Computed values

r2SCAN+D3(BJ)-ATM gives the (100) surface of Li4OBr2 (I4/mmm) (7.8 Å slab) a surface electron affinity of 1.4 eV.
HSE gives the (100) surface of NpCu2Ge2 (I4/mmm) (4.0 Å film) a density of states within about 0.2 eV of the Fermi level of 0.220 states/eV per atom, a spin polarisation near the Fermi level of 12.33 % and a largest spin moment on one atom of 3.785 μB.
r²SCAN predicts that Y2Mg3 (P4/mmm) has a bulk modulus of 42 GPa.
r²SCAN predicts that Ga2FeZr6 (P-62m) has a bulk modulus of 104 GPa.
r2SCAN+rVV10 predicts that Fm-3m Mg2Ge(111) on Fm-3m BaO(100) has a work of separation of 0.99 J/m², a shortest distance across of 1.99 Å and an interface dipole of 2.30 eV.
r²SCAN gives microcline AlKSi3O8 a quadrupole coupling size (Al) of 2.77 MHz and a highest NQR line (Al) of 0.814 MHz.
r2SCAN+rVV10 gives cubic Cs2TeCl6(111) on hexagonal CaAgP(10-10) a work of separation of 0.94 J/m², a shortest distance across of 2.69 Å and an interface dipole of 0.50 eV.
r²SCAN gives Ni5LaSi3 (Cmcm) a resistivity times mean free path along worst axis of 27.5 ×10⁻¹⁶ Ω m².
r²SCAN predicts that Mo2LaRbO8 (P4/nnc) has an electron Frohlich coupling of 7.39 and a mean longitudinal polar phonon of 45 meV.
r2SCAN+rVV10 predicts that C17H10BrNO4 (P2_1) has an electron density of states mass of 13 m_e, an effective density of conduction states at 300 K of 1.1e+21 per cm³, a distance to the next conduction band of 0.00 eV, a hole mass of 28 m_e, a hole density of states mass of 10 m_e and an effective density of valence states at 300 K of 8.1e+20 per cm³.
r²SCAN gives GaZn3Cu3 (Cmmm) a computed band gap of 0.0 eV.
PBEsol+DMFT gives Ni7Sn (Fm-3m) a largest lasting moment of a d shell in the paramagnet of 0.298 μB, a largest instantaneous moment of a d shell of 1.050 μB and a mass enhancement of the quasiparticles of 2.053.
r²SCAN gives V2GaBiO8 (P-3m1) a bulk over shear modulus of 3.35, a longitudinal sound speed of 5.60 km/s, a transverse sound speed of 2.59 km/s, a mean sound speed of 2.92 km/s, a Debye temperature of 362 K and a minimum lattice thermal conductivity of 1.0 W/(m K).
r2SCAN with HSE06 band edges gives a Li substitutional on Ca (Li_Ca) in CaAlO4B (Ccc2) (remark: further charges may be stable) a zero phonon line (electron capture at charge 0) of 4.39 eV, a relaxation energy (electron capture at charge 0) of 1.48 eV, a mean phonon energy (electron capture at charge 0) of 92 meV, a lower bound on the Huang Rhys factor (electron capture at charge 0) of 16.1, a classical barrier to nonradiative capture (electron capture at charge 0) of 1.43 eV and an emission peak if radiative (electron capture at charge 0) of 2.91 eV.
r²SCAN gives NiCoSrAs2 (I-4m2) a mean Bader basin volume (Sr) of 18.4 Å³, a mean Bader basin volume (Co) of 13.2 Å³, a mean Bader basin volume (Ni) of 13.4 Å³ and a mean Bader basin volume (As) of 23.2 Å³.
r²SCAN predicts that La3CuGeS7 (P63) has a largest Pockels coefficient of 0.77 pm/V, a largest n3r of 13.2 pm/V and a largest n3r over the permittivity along the field of 0.85 pm/V.
GGA-PBEsol gives CrSbO4 (Cmmm) a bulk modulus of 217 GPa.
HSE gives Cd2HgMgSe4 (P222_1) ((2+2) SL) a volume of 28 Å³ per atom.
r²SCAN gives an Au substitutional on Cu (Au_Cu) in GaCuMn (P6_3/mmc) (1 out of 12) a density of states within about 0.4 eV of the Fermi level of 0.459 states/eV per atom, a spin polarisation near the Fermi level of -41.50 %, a net spin moment of the cell of 41.49 μB and a largest spin moment on one atom of 3.498 μB.
r2SCAN+rVV10 gives K2PoCl8 (C2/m) a nearest neighbours (Cl–Cl) of 2.06 Å, a nearest neighbours (Po–Cl) of 2.61 Å and a nearest neighbours (K–Cl) of 3.05 Å.
r2SCAN with HSE06 band edges predicts that the HfSiO4/LaPt interface (remark: a learned potential made the glass; doubtful) has a hole barrier of 4.91 eV.
r²SCAN predicts that Co11TiZr (Imm2) has a magnetisation of 1.31 T and a spin polarisation at Fermi level of -40 %.
r²SCAN gives Al2La2Ge2C (C2/m) an interband ε2 (0.5 eV) of 8.9, an interband ε2 (0.75 eV) of 8.2, an interband ε2 (1 eV) of 14, an interband ε2 (1.25 eV) of 15, an interband ε2 (1.5 eV) of 17 and an interband ε2 (2 eV) of 17.
r2SCAN+U+rVV10 predicts that VCu2Rb3Cl9 (P-3m1) has a states at the Fermi level of 0.16 per eV per atom.
HSE predicts that Tl3AsS3 (R3m) has an electronic permittivity of 8.53, a refractive index of 2.92, a birefringence of 0.195, a reflectance below the gap of 0.240 and an electronic polarisability of 31.6 Å³ per formula unit.
r2SCAN+U gives Na2NiO2 (Cmc21) a mean phonon frequency (Na) of 215 cm-1, a mean phonon frequency (Ni) of 279 cm-1 and a mean phonon frequency (O) of 428 cm-1.
r²SCAN gives GaFe8Zr3 (R3m) an electrons per atom (filled shells, Zr 4d) of 3.2, a band centre from the Fermi level (filled shells, Zr 4d) of -2.29 eV, an electrons per atom (filled shells, Fe 3d) of 6.8, a band centre from the Fermi level (filled shells, Fe 3d) of -2.38 eV, an electrons per atom (filled shells, Ga 4s) of 1.3 and a band centre from the Fermi level (filled shells, Ga 4s) of -6.92 eV.
r²SCAN predicts that CaSrSF2 (I4mm) ((1+1) SL) has an energy of formation of -3.4 eV per atom.
r2SCAN+rVV10 with HSE06 band edges predicts that tetragonal BiOCl(001) on top of cubic Ge(110), coincidence cell 2 has a valence offset (film less substrate) of -3.44 eV and a conduction offset (film less substrate) of -0.749 eV.
r2SCAN+rVV10 gives Fm-3m NdSe(100) on I41/amd YSi2(001) a work of separation of 1.39 J/m², a shortest distance across of 2.83 Å and a contact potential of -1.91 eV.
GGA-PBEsol predicts that Au4Rb6BrCl (I4/mmm) has an energy of formation of -0.7 eV per atom.
HSE predicts that Na4(O2)F6 (P-1) has a computed band gap of 1.4 eV.